Calculated properties

When triclinic Ag$_{2}$BaSiSeS$_{3}$ [P1] is calculated with HSE06 + spin-orbit coupling, the undoped conductivity over relaxation time (900 K) is 4.5e-05 ×10¹⁸ per Ω m s.

When tetragonal InNbTa$_{2}$ [P4/mmm] is calculated with MACE-MPA-0 (machine-learned potential), the volume is 18.9 Å³ per atom.

We ran HSE06 on interstitial Cr in β-Si$_{3}$N$_{4}$ [P6$_{3}$/m] (remark: further charges may be stable) and found that its transition level above valence band (+2/+1) is 1.87 eV, its transition level below conduction band (+2/+1) is 3.90 eV, its transition level above valence band (+1/-1) is 5.21 eV, its transition level below conduction band (+1/-1) is 0.56 eV, its transition level above valence band (-1/-3) is 5.31 eV and its transition level below conduction band (-1/-3) is 0.46 eV.

We ran PBEsol on cubic Sr$_{3}$GeS [Pm$\bar{3}$m] and found that its shear modulus (Hill average) is 22.36 GPa, its Young's modulus (Hill average) is 55.04 GPa, its elastic constant C11 is 91.92 GPa, its elastic constant C12 is 5.17 GPa, its elastic constant C44 is 13.86 GPa and its Poisson's ratio (Hill average) is 0.231.

When hexagonal SnAg$_{3}$Mg$_{3}$ [P6$_{3}$/m] is calculated with r²SCAN, the resistivity times mean free path along worst axis is 19.0 ×10⁻¹⁶ Ω m².

When monoclinic HfMnSe$_{4}$ [P2/m] is calculated with r2SCAN+rVV10, the states at the Fermi level per eV per atom of its element (Mn 3d) is 0.067, the states at the Fermi level per eV per atom of its element (Hf 5d) is 0.028 and the states at the Fermi level per eV per atom of its element (Se 4p) is 0.036.

When orthorhombic Cu$_{3}$SeF$_{2}$ [Immm] is calculated with PBEsol, the lowest optical phonon at the zone centre (negative if imaginary) is -76.55 cm⁻¹.

When monoclinic Ag$_{5}$Te$_{6}$ [C2/m] is calculated with r2SCAN+rVV10, the plasma frequency is 4.50 eV, the rms Fermi velocity is 5.90 ×10⁵ m/s, the resistivity times mean free path is 15.4 ×10⁻¹⁶ Ω m², the lowest plasma frequency is 4.00 eV, the highest plasma frequency is 5.10 eV and the resistivity times mean free path along best axis is 12.6 ×10⁻¹⁶ Ω m².

We ran r2SCAN with HSE06 band edges on a F interstitial in cubic Y$_{3}$KF$_{10}$ (in the growth regime where the defect forms most readily) and found that its formation energy with Fermi level in mid gap is -1.52 eV.

We ran r²SCAN on orthorhombic Li$_{2}$GeO$_{3}$ [Cmc2$_{1}$] and found that its bulk over shear modulus is 1.69, its longitudinal sound speed is 6.20 km/s, its transverse sound speed is 3.57 km/s, its mean sound speed is 3.96 km/s, its Debye temperature is 538 K and its minimum lattice thermal conductivity is 1.5 W/(m K).

When orthorhombic Nb$_{3}$TaAsP$_{3}$ [Pmm2] is calculated with PET-OMat-S (machine-learned potential), the volume is 16.5 Å³ per atom.

We ran PBEsol on monoclinic ordered Ca$_{0.5}$Sr$_{0.5}$Au$_{2}$ [C2/m] and found that its density of states within about 0.4 eV of the Fermi level is 0.332 states/eV per atom and its highest zone-centre vibration of the computed cell is 183.1 cm⁻¹.

When holes in Cd3BeS4 [I-42m] is calculated with r2SCAN + spin-orbit coupling, the highest power factor over relaxation time (300 K) is 18 ×10¹⁰ W/(m K² s), the highest power factor over relaxation time (600 K) is 52 ×10¹⁰ W/(m K² s) and the highest power factor over relaxation time (900 K) is 77 ×10¹⁰ W/(m K² s).

We ran r2SCAN+U on a (01$\bar{1}$2)-oriented surface of trigonal CoBaO$_{2}$ [P3$_{1}$21] (terminated by O over O and Co, from the bulk band edges) and found that its surface electron affinity is 2.25 eV.

When tetragonal Zn$_{4}$Rh$_{5}$Nb [P4/mmm] is calculated with r²SCAN, the resistivity times mean free path along worst axis is 19.2 ×10⁻¹⁶ Ω m².

When h-MnYbO$_{3}$ is calculated with r2SCAN+U, the nearest neighbours (Mn–O) is 1.88 Å and the nearest neighbours (Yb–O) is 2.24 Å.

When amorphous SiN$_{0.111}$ (ρ = 2.528 g/cm³) is calculated with r2SCAN+rVV10 (remark: a learned potential made the glass), the harmonic heat capacity (500 K) is 0.840 J/(g K) and the harmonic heat capacity (600 K) is 0.866 J/(g K).

We ran r2SCAN+U on Mn3O4 [I41/a] and found that its elastic constant (C16) is 2.8 GPa.

When AuS2Cl [C2221] (on the lattice of AuS2Br) is calculated with DD-r2SCANH, the calculated band gap is 2.13 eV.

We ran GW (G₀W₀@r2SCAN) on tetragonal ordered Cd$_{0.5}$Zn$_{0.5}$S [I$\bar{4}$2d] and found that its calculated least direct gap is 2.88 eV, its quasiparticle weight at valence top is 0.77, its quasiparticle weight at conduction bottom is 0.81, its calculated band gap with spin-orbit coupling is 2.87 eV and its calculated least direct gap with spin-orbit coupling is 2.87 eV.

We ran r²SCAN on tetragonal ordered CaMg$_{0.5}$Zn$_{0.5}$ [P4/mmm] and found that its colour CIELAB (L*) is 81, its colour CIELAB (a*) is 1, its colour CIELAB (b*) is -1 and its colour CIELAB (C*) is 2.

When VCo4Al3 [P4/mmm] is calculated with RPA@PBEsol (remark: doubtful: it includes the strain energy of another functional's geometry), the formation energy is -0.40 eV per atom.

When CaFe2O4-type Y$_{2}$SrO$_{4}$ (at a temperature of 300 K) is calculated with r²SCAN, the median speed (heat carriers along the best direction) is 2.2 km/s and the median lifetime (heat carriers along the best direction) is 3.1 ps.

When Rb4Mg3H10 [Cmce] (at 300 K) is calculated with r²SCAN, the frequency below which heat is carried (50%) is 39 cm-1 and the frequency below which heat is carried (90%) is 86 cm-1.

We ran HSE06 on tetragonal InRbTe$_{2}$ [I4/mcm] and found that its electronic permittivity is 6.29, its refractive index is 2.51, its birefringence is 0.411, its reflectance below the gap is 0.185 and its electronic polarisability is 21.9 Å³ per formula unit.

When rhombohedral Ni$_{4}$MgO$_{8}$ [R$\bar{3}$m] is calculated with HSE06, the Young's modulus in HSE06 is 189 GPa, the shear modulus in HSE06 is 76 GPa and the bulk modulus is 121.4 GPa.

When a PdGa(100)/Au(111) junction is calculated with r2SCAN+rVV10, the work of separation is 2.14 J/m², the shortest distance across is 2.47 Å and the contact potential is -0.687 eV.

When electrons in the conduction band of orthorhombic ScSbO$_{4}$ [Cmmm] is calculated with r2SCAN + spin-orbit coupling, the Seebeck coefficient at 600 K (doping 1e+18 per cm³) is -462 μV/K, the Seebeck coefficient at 600 K (doping 1e+19 per cm³) is -268 μV/K and the Seebeck coefficient at 600 K (doping 1e+20 per cm³) is -105 μV/K.

We ran SevenNet-0 (machine-learned potential) on triclinic HgCuNaGeSSe$_{3}$ [P1] and found that its bulk modulus is 36 GPa.

We ran r2SCAN+rVV10 and r2SCAN on cubic LaCa$_{3}$As$_{3}$ [P2$_{1}$3] and found that its hole Frohlich coupling is 0.775, its hole polaron binding is 20 meV, its hole polaron mass is 0.47 m_e and its mean longitudinal polar phonon is 26 meV.

When triclinic C$_{13}$H$_{15}$NO$_{5}$ [P$\bar{1}$] is calculated with r2SCAN+rVV10 shifted to the HSE06 gap, the onset of direct absorption at 1 per μm is 3.50 eV, the calculated onset above band gap is 0.09 eV, the onset of direct absorption at 10 per μm is 3.53 eV, the direct absorption at 589 nm is 0.00 per μm and the efficiency of an ideal solar cell 0.5 μm thick by direct absorption is 1.2 %.

We ran r2SCAN with HSE06 band edges on Zr on Ba's site in Ruddlesden-Popper Ba2ZrO4 [I4/mmm] (remark: further charges may be stable) and found that its transition level above valence band (+2/+1) is 4.26 eV, its transition level below conduction band (+2/+1) is 0.34 eV, its transition level above valence band (+1/0) is 4.48 eV and its transition level below conduction band (+1/0) is 0.12 eV.